First-principles data

Y$_3$GaO$_6$ (110)/AlNbO$_4$ (20$\bar{1}$) interface | r²SCAN+rVV10 with HSE06 band edges | VBO (film − the substrate) 0.376 eV | CBO (film − the substrate) 0.694 eV
Y$_2$O$_3$ (110)/Si$_3$Ge (112) [diamond structure (110)] interface | r²SCAN+rVV10 with HSE06 band edges | VBO (film − the substrate) -4.11 eV | CBO (film − the substrate) 0.74 eV
t-ZrO$_2$ (100)/PbS (110) interface, fit 2 | r²SCAN+rVV10 with HSE06 band edges | VBO (film − the substrate) -2.73 eV | CBO (film − the substrate) 2.52 eV
Cmcm Ta3N5(110) on Cm ScAl3N4(010) [wurtzite (11-20)] | r²SCAN+rVV10 with HSE06 band edges | VBO (film − the substrate) 1.07 eV | CBO (film − the substrate) -1.74 eV
BaSnO$_3$ (100)/SnO (001) interface | r²SCAN+rVV10 with HSE06 band edges | VBO (film − the substrate) -2.65 eV | CBO (film − the substrate) -0.31 eV
I41/amd YPO4(100) on I4/mcm TlInTe2(110) | r²SCAN+rVV10 with HSE06 band edges | VBO (film − the substrate) -4.10 eV | CBO (film − the substrate) 2.85 eV
BaO$_2$H$_2$ (10$\bar{1}$)/SnSe (111) [Cmcm] interface | r²SCAN+rVV10 with HSE06 band edges | VBO (film − the substrate) -3.41 eV | CBO (film − the substrate) 2.58 eV
CuNbO$_3$ (110)/hexagonal CdS (10$\bar{1}$0) interface | r²SCAN+rVV10 with HSE06 band edges | VBO (film − the substrate) -0.0507 eV | CBO (film − the substrate) -0.000717 eV